Q: What does r2SCAN+rVV10 give for C18H18O6Zn (No. 5)?
A: The elastic tensor component C44 is 15.4 GPa, the elastic tensor component C55 is 5.8 GPa, the elastic tensor component C66 is 3.1 GPa, the elastic tensor component C15 is 1.9 GPa, the elastic tensor component C25 is 0.1 GPa and the elastic tensor component C35 is 0.2 GPa.

Q: What does DFT (PBEsol) give for Sc3In3AlN7 (No. 160)?
A: The θ_D from elastic constants is 657.0 K.